Computed values

| Formula | Space group | Theory | Calculated least direct gap [eV] |
|---|---|---|---|
| Cu1 F6 K1 Ni1 | Ima2 | HSE | 1.89 |